WC predicts that Al2S2Te (I41md) has a unit cell volume of 499.6 Å³ and a number of formula units Z of 4. DFT-LDA gives Rh2FeSn (I4/mmm) a unit cell volume (Z = 2) of 113.5 Å³ and a volume per atom of 14.19 Å³. r²SCAN predicts that NbVTc2 (Fm-3m) has a volume of the unit cell (Z = 4) of 237.3 Å³. PET-OMat-S (machine-learned potential) predicts that CaPdAgSi2 (I-4m2) has a unit cell volume (Z = 2) of 184.6 Å³ and a volume per atom of 18.46 Å³. r²SCAN gives V2GaN (P63/mmc) a cell volume (Z = 2) of 93.52 Å³ and a volume per atom of 11.69 Å³. r2SCAN+rVV10 predicts that ScGaS3 (P-3m1) has a cell volume V of 216.5 Å³, a number of formula units Z of 2 and a volume per atom of 21.65 Å³. PET-MAD-S 1.6 (machine-learned potential) predicts that L12 Pt3Ga has a unit-cell volume (4 atoms) of 59.74 Å³. r²SCAN gives Nd2Ga2Se (R-3m) a cell volume V (hexagonal axes, Z = 3) of 363.8 Å³. HSE gives TaRuFeZn (Imm2) (remark: doubtful: it relaxed to a cell whose proportions differ from the given one's by over 8%) a cell volume (8 atoms) of 114.1 Å³. PET-OMat-S (machine-learned potential) predicts that In3NiSn (Cm) has a cell volume of 236.7 Å³, a number of atoms in the cell of 10 and a volume per atom of 23.67 Å³. GGA-PBEsol gives SrZnPt2Sn (I-4m2) a unit cell volume of 210.4 Å³ and a number of formula units Z of 2. HSE predicts that Ra2Sr(O2)3 (Immm) has a unit cell volume of 300.1 Å³ and a number of atoms in the cell of 18. rigid-ion Morse (force field) predicts that Mg3ZnO4 (P4/nmm) has a cell volume (16 atoms) of 150.6 Å³. PET-MAD-S 1.6 (machine-learned potential) predicts that Sc3C2 (C2/m) (remark: doubtful: it relaxed to a cell whose proportions differ from the given one's by over 8%) has a unit cell volume of 154.7 Å³ and a number of formula units Z of 2. GGA-PBEsol gives Mn4Co2GaSi (P-4m2) (remark: doubtful) a unit-cell volume (8 atoms) of 87.87 Å³ and a volume per atom of 10.98 Å³. DFT-LDA gives Cd5ZnSe3Te3 (P3m1) a cell volume (Z = 1) of 346.1 Å³. GGA-PBEsol predicts that InBiS2 (R-3m) has a volume of the conventional unit cell (hexagonal axes, 12 atoms) of 298.1 Å³. HSE predicts that RaPbF4 (Cm) has a cell volume (12 atoms) of 239.2 Å³. r2SCAN+rVV10 gives C5H7N3O2 (P-1) a volume of the unit cell of 295.1 Å³, a number of atoms in the cell of 34 and a volume per atom of 8.680 Å³. GGA-PBEsol gives IrSn2 (Fm-3m) a conventional cell volume (Z = 4) of 255.6 Å³. GGA-PBEsol gives SrFe2NAs (Cmcm) a conventional cell volume (20 atoms) of 275.9 Å³. rev-vdW-DF2 predicts that HgI (F-43m) has a unit cell volume of 374.2 Å³, a number of atoms in the cell of 8 and a volume per atom of 46.78 Å³. MACE-MPA-0 (machine-learned potential) predicts that Pt2PdAu (Pmm2) has a unit cell volume of 64.97 Å³, a number of formula units Z of 1 and a volume per atom of 16.24 Å³. r2SCAN+U gives Na2FeAlO4 (P41) a unit cell volume of 421.8 Å³ and a number of formula units Z of 4. vdW-DF3-opt1 predicts that TiSn2S4Se2 (P-3m1) has a cell volume (Z = 1) of 201.7 Å³. GGA-PBE predicts that In3AlGa2N6 (P31m) has a cell volume V of 166.1 Å³ and a number of atoms in the cell of 12. r2SCAN+rVV10 gives RbNaHg2I6 (R3) a volume of the conventional unit cell (hexagonal axes) of 1284 Å³ and a number of atoms in the cell of 30. PET-OMAD-S (machine-learned potential) predicts that Au3Sn (P-6m2) (remark: doubtful: it relaxed to a cell whose proportions differ from the given one's by over 8%) has a cell volume (Z = 1) of 75.60 Å³ and a volume per atom of 18.90 Å³. MACE-MPA-0 (machine-learned potential) gives Co4ZnGe3 (R3) a unit-cell volume (hexagonal axes) of 298.4 Å³ and a number of atoms in the cell of 24. GGA-PBEsol gives Sc3RhAu2 (P-3m1) a cell volume V of 108.5 Å³ and a number of atoms in the cell of 6. r²SCAN predicts that Sr2Ag12Al5 (R-3m) has a cell volume (hexagonal axes, 57 atoms) of 1095 Å³. r²SCAN gives Cu4ZrSe4 (P2/m) a unit-cell volume (9 atoms) of 172.4 Å³.